First-principles data

At the PET-OMat-S (machine-learned potential) level, MnCoNi2 (space group Pmm2) (-4.5% biaxial strain in the (001) plane) shows an E(ε) − E(0) of 34.58 meV atom⁻¹ and a mean in-plane stress σ∥ (positive = tensile) of -12.39 GPa.
According to DFT (PBEsol), LuAuGe (space group P6₃mc) ((0001) in-plane biaxial strain of +1.5%) has an E(ε) − E(0) of 6.575 meV atom⁻¹ and a mean in-plane stress σ∥ (positive = tensile) of 3.555 GPa.
According to PET-OMAD-S (machine-learned potential), alpha-Mg ((0001) in-plane biaxial strain of +3%) has an E(ε) − E(0) of 8.749 meV atom⁻¹ and a mean in-plane stress σ∥ (positive = tensile) of 1.953 GPa.
At the DFT (PBE) level, NiFe (space group R-3m) (+0.5% biaxial strain in the (0001) plane) (remark: doubtful) shows an E(ε) − E(0) of 0.538 meV atom⁻¹.
At the DFT (PBE) level, cubic ZnSe (uniaxial strain ε = +2% along [111]) shows an E(ε) − E(0) of 3.187 meV atom⁻¹ and a uniaxial stress (+ tensile, − compressive) of 1.707 GPa.
At the DFT (PBE) level, Ga₃Al₂PAs₄ (space group R3m) (uniaxial strain ε = -1% along [0001]) shows an E(ε) − E(0) of 0.968 meV atom⁻¹ and a uniaxial stress (+ tensile, − compressive) of -1.281 GPa.
At the PET-MAD-S 1.6 (machine-learned potential) level, ZnTe (space group F-43m) (+3% uniaxial strain along [111], other dimensions held) shows an E(ε) − E(0) of 7.117 meV atom⁻¹ and a uniaxial stress (+ tensile, − compressive) of 2.553 GPa.
According to DFT (r2SCAN), KTaO3 (space group Pm-3m) (+2.4% biaxial strain in the (001) plane, other dimensions held) has an E(ε) − E(0) of 22.25 meV atom⁻¹ and a mean in-plane stress σ∥ (positive = tensile) of 11.30 GPa.
At the SevenNet-0+D3(BJ) (machine-learned potential) level, halite (NaCl) ((001) in-plane biaxial strain of +1.5%) shows an E(ε) − E(0) of 2.004 meV atom⁻¹ and a mean in-plane stress σ∥ (positive = tensile) of 0.949 GPa.
At the DFT (PBEsol) level, B1 SrS (+3.6% axial strain along [111] at fixed cross-section) shows an E(ε) − E(0) of 8.956 meV atom⁻¹ and a uniaxial stress (+ tensile, − compressive) of 3.077 GPa.
At the DFT (r2SCAN) level, antifluorite K₂Te ((001) in-plane biaxial strain of -2%) shows an E(ε) − E(0) of 3.118 meV atom⁻¹ and a mean in-plane stress σ∥ (positive = tensile) of -0.535 GPa.
According to DFT (PBEsol), GaBAs₂ (space group P-4m2) ((001) in-plane biaxial strain of -1%) has an E(ε) − E(0) of 2.171 meV atom⁻¹ and a mean in-plane stress σ∥ (positive = tensile) of -1.847 GPa.
According to PET-OMAD-S (machine-learned potential), zinc-blende ZnO (+4.5% biaxial strain in (111), no Poisson relaxation) has an E(ε) − E(0) of 44.83 meV atom⁻¹ and a mean in-plane stress σ∥ (positive = tensile) of 12.35 GPa.
According to MACE-MPA-0 (machine-learned potential), Sr2HfRuO6 (space group C2/m) (-1% biaxial strain in the (100) plane) has an E(ε) − E(0) of 2.648 meV atom⁻¹ and a mean in-plane stress σ∥ (positive = tensile) of -3.253 GPa.
According to SevenNet-0 (machine-learned potential), B2 RuAl (space group Pm-3m) ((001) in-plane biaxial strain of +1.6%) has an E(ε) − E(0) of 4.719 meV atom⁻¹ and a mean in-plane stress σ∥ (positive = tensile) of 3.394 GPa.
At the DFT (r2SCAN) level, α-WO₃ (space group P4/nmm) ((001) in-plane biaxial strain of -1%) shows an E(ε) − E(0) of 4.328 meV atom⁻¹ and a mean in-plane stress σ∥ (positive = tensile) of -4.657 GPa.